Simulation summary

| formula | symmetry | system | functional | remark | result |
|---|---|---|---|---|---|
| CdSe (cadmium selenide) | P4_2/mnm, no. 136 | - | r²SCAN+rVV10 | has imaginary modes; without LO-TO splitting | maximum zone-center phonon frequency (no LO-TO splitting) 197 cm-1 |
| Zr6IrC4 (zirconium iridium carbide) | Cmcm, no. 63 | - | r2SCAN | - | shortest Zr–C distance 2.25 Å; shortest Zr–Ir distance 2.62 Å |
| Mg2HfTiO6 (magnesium hafnium titanium oxide) | R3, no. 146 | - | r2SCAN | - | net magnetic moment μ 0.00 Bohr magnetons per atom |
| Cd3AsCl3 | Pm, no. 6 | - | revTPSS | - | average electron effective mass 0.20 mₑ |
| Ga2BN2P | Imm2, no. 44 | uniaxial [001] strain of +2%, laterally clamped | N12 | - | strain energy 4.179 meV atom⁻¹; tension-positive uniaxial stress 6.067 GPa |
| Sr4OCl6 (strontium oxychloride) | P6_3mc, no. 186 | - | r²SCAN+SOC | - | spin splitting of the valence band 0.00 meV; energy separation of the spin-split conduction bands 0.00 meV |
| Ag2MgTiSe4 (silver magnesium titanium selenide) | I-4, no. 82 | - | r²SCAN and r²SCAN+rVV10 | - | ordinary refractive index 2.754; refractive index for light polarized along the c axis 2.664 |
| LiNCO | R3m, no. 160 | - | PBEsol | - | average electron effective mass 0.69 mₑ |
| Ta2RhSe6 (tantalum rhodium selenide) | C2/m, no. 12 | - | r²SCAN+rVV10 | - | volume-normalized absorption cross section of a small nanosphere in water (400–700 nm) 9.9 μm²/μm³; volume-normalized absorption cross section of a small nanosphere in water (700–1350 nm) 5.5 μm²/μm³ |
| Cs2Li2SnO4 (cesium lithium tin oxide) | C2/m, no. 12 | - | PBEsol | - | atomic volume 14.8 A^3/atom |
| Ni-Pd-Cu compound NiPd3Cu4 | P4/mmm, no. 123 | - | r2SCAN | - | resistivity × MFP, worst axis 13.3 ×10⁻¹⁶ Ω m²; transport spin polarisation 33 % |
| Nb-Fe-Pt-Sn compound Nb2FePtSn2 | I-42d, no. 122 | 300 K | r2SCAN | - | median mean free path of heat-carrying phonons 82 nm; median group velocity of heat-carrying phonons 2.5 km/s; median heat-carrier lifetime 25 ps |